Calculated properties

V5GaSn2 [I4/mcm] by r²SCAN → cell volume V 527.7 Å³, number of atoms in the cell 32, volume per atom 16.49 Å³
GaN by PET-OMat-S (machine-learned potential) → cell volume V (Z = 2) 47.02 Å³
cuprostibite (Cu2Sb) by r²SCAN → cell volume V (Z = 2) 96.84 Å³
CdS5Zn4 [R3m] by Stillinger-Weber (force field) → cell volume V (hexagonal axes) 621.8 Å³, number of formula units Z 3